Simulation summary

Task: estimate the WC result for RuCuAl3 (space group I4mm).
Answer: conventional cell volume (10 atoms) 135.3 Å³ and volume per atom 13.53 Å³

Q: What does DFT (LDA) give for marcasite-type iron diselenide (space group Pnnm, orthorhombic)?
A: The conventional cell volume is 93.62 Å³, the number of formula units Z is 2 and the volume per atom is 15.60 Å³.

Q: What does DFT (r2SCAN) give for La6Ge2Se3S (space group C2)?
A: The conventional cell volume is 695.9 Å³, the number of formula units Z is 2 and the volume per atom is 28.99 Å³.

Q: What does SevenNet-0 (machine-learned potential) give for Sr₂TiRuO₆ (strontium titanium ruthenium oxide) (space group I4/m, tetragonal)?
A: The conventional cell volume is 247.3 Å³, the number of formula units Z is 2 and the volume per atom is 12.36 Å³.

Task: estimate the DFT (LDA) result for LaFeC₂ (lanthanum iron carbide) (space group Cc, monoclinic) (remark: doubtful).
Answer: conventional cell volume (Z = 4) 205.6 Å³

Task: estimate the DFT (LDA) result for Ni₅GaP (nickel gallium phosphide) (space group P4/mmm, tetragonal).
Answer: conventional cell volume (7 atoms) 76.16 Å³

Task: estimate the PBE+D3 result for NaCl-type magnesium telluride.
Answer: conventional cell volume (Z = 4) 208.2 Å³

Task: estimate the PET-OMat-S+D3(BJ) (machine-learned potential) result for In₃Ga₃Se₄Te₂ (space group Cm, monoclinic).
Answer: conventional cell volume 690.8 Å³ and number of formula units Z 2

Task: estimate the hybrid DFT (HSE06) result for Ca₆La₁₄Sn₇GeO₄₂ (space group R3, rhombohedral).
Answer: conventional cell volume (hexagonal axes) 3043 Å³, number of atoms in the cell 210 and volume per atom 14.49 Å³

Q: What does rev-vdW-DF2 give for GePTe₃ (space group P2₁/m, monoclinic)?
A: The conventional cell volume is 268.0 Å³ and the number of formula units Z is 2.

Q: What does HISS give for aluminium phosphate (space group P2₁, monoclinic)?
A: The conventional cell volume (12 atoms) is 193.6 Å³.

Q: What does DFT (r2SCAN) give for InAl2P2As (space group Imm2)?
A: The conventional cell volume (12 atoms) is 275.1 Å³.